According to DFT (r2SCAN), tetragonal scandium tungsten cobalt boride (Sc2WCo5B2) (#127) has a B 2p electron count per atom (filled states) of 2.8 and a barycentre of the filled part of the B 2p band referenced to the Fermi energy of -4.15 eV.
According to DFT (r2SCAN), monoclinic Ti3Pd4Zn2 intermetallic (#12) has a Ti 3d electron count per atom (filled states) of 2.9, a barycentre of the filled part of the Ti 3d band referenced to the Fermi energy of -2.29 eV, a Pd 4d electron count per atom (filled states) of 9.2, a barycentre of the filled part of the Pd 4d band referenced to the Fermi energy of -3.92 eV, a Zn 3d electron count per atom (filled states) of 9.9 and a barycentre of the filled part of the Zn 3d band referenced to the Fermi energy of -7.74 eV.
According to r2SCAN+U, hexagonal zinc cobalt oxide (Zn2Co3O8) (#186) has a Zn 3d electron count per atom (filled states) of 9.9, a Zn 3d-band center vs. VBM (occupied states) of -4.39 eV, a Co 3d electron count per atom (filled states) of 6.9, a Co 3d-band center vs. VBM (occupied states) of -3.23 eV, an O 2p electron count per atom (filled states) of 5.0 and an O 2p-band center vs. VBM (occupied states) of -3.18 eV.
At the r2SCAN+rVV10 level, triclinic C32H30Ag2N4O8 (#2) shows an Ag 4d electron count per atom (filled states) of 9.8, an Ag 4d-band center vs. VBM (occupied states) of -2.03 eV, a C 2p electron count per atom (filled states) of 2.6, a C 2p-band center vs. VBM (occupied states) of -5.47 eV, an O 2p electron count per atom (filled states) of 4.9 and an O 2p-band center vs. VBM (occupied states) of -3.51 eV.